First-principles data

[r2SCAN] Ca3CuON2 (P4/mmm, tetragonal): unit cell volume = 104.0 Å³, number of atoms in the cell = 7
[r2SCAN] RuO2 (ruthenium dioxide) (P42/mnm, tetragonal): cell volume V (6 atoms) = 62.33 Å³, volume per atom = 10.39 Å³
[PBEsol] SrAl2Te4 (I422, tetragonal): cell volume V = 446.2 Å³, number of atoms in the cell = 14, volume per atom = 31.87 Å³
[r2SCAN] GaSnSbO6 (P42nm, tetragonal): volume of the conventional unit cell = 201.2 Å³, number of formula units Z = 2
[r2SCAN] AlHf2TaO8 (I-4, tetragonal): conventional cell volume (24 atoms) = 250.2 Å³
[r2SCAN] V5Mo (C2/m, monoclinic): cell volume V = 163.5 Å³, number of formula units Z = 2
[PBE] EuMg2As2 (P-3m1, trigonal): unit-cell volume = 122.1 Å³, number of formula units Z = 1
[PBEsol] HgZn3S4 (Pm, monoclinic): unit cell volume = 165.3 Å³, number of formula units Z = 1
[r2SCAN] Y2Sn2Te (Amm2, orthorhombic): cell volume (20 atoms) = 598.4 Å³
[MS-B86bl] LiYAuTl (F-43m): unit cell volume (16 atoms) = 323.8 Å³, volume per atom = 20.24 Å³
[PBEsol] Zr8Ni3Ge (P422, tetragonal): unit cell volume = 218.2 Å³, number of atoms in the cell = 12
[r2SCAN+rVV10] CsCoAmS3 (Cmcm): volume of the conventional unit cell = 638.9 Å³, number of formula units Z = 4